{"compound": "Th2BaS5", "space_group": "No. 14", "method": "hybrid DFT (HSE06)", "calculated lowest direct bandgap [eV]": 2.58, "calculated band-gap energy (incl. SOC) [eV]": 2.52, "calculated min. direct gap (incl. SOC) [eV]": 2.52}
{"compound": "Cs4As2O5", "space_group": "No. 8", "method": "r2SCAN with spin–orbit coupling", "r²SCAN energy gap with spin-orbit interaction [eV]": 3.16}
{"compound": "Cu2Co", "space_group": "No. 12", "system": "lattice fixed to that of IrCu2", "method": "DFT (r2SCAN)", "frequency of the lowest Γ-point optical mode (negative values denote imaginary frequencies) [cm^-1]": 67.05}
{"compound": "Ra3Tc2O9", "space_group": "R-3m", "method": "DFT (r2SCAN)", "saturation magnetisation μ_0M_s [T]": 0.11, "spin polarization at the Fermi level [%]": 100}
{"compound": "Fe3AlGe", "system": "(10-11) film, about 8 Å thick (on the ordered crystal's own axes), with Zn for the outermost Al", "method": "DFT (PBEsol)", "average nearest-neighbor distance ⟨dNN⟩ [angstrom]": 2.384, "thickness between the outermost atoms [angstrom]": 7.456, "nearest-neighbour distance from a substitution site to the rest of the slab [angstrom]": 2.478}
{"compound": "Ta4AlS8", "space_group": "No. 194", "method": "DFT (r2SCAN)", "wavelength of the reflectance dip [nm]": 700, "reflectivity at the bottom of the spectral dip [%]": 26}
{"compound": "Cu4CdSrO6", "space_group": "No. 25", "method": "v2-sregTM", "mean density of states in a window of roughly ±0.4 eV centred on EF [states/eV per atom]": 0.295}
{"compound": "SnGe2Si5", "space_group": "Pmm2", "system": "-3.6% biaxial strain in the (100) plane", "method": "DFT (r2SCAN)", "strain-induced change in total energy [meV/atom]": 34.32, "average in-plane normal stress (+ tensile, − compressive) [GPa]": -6.732}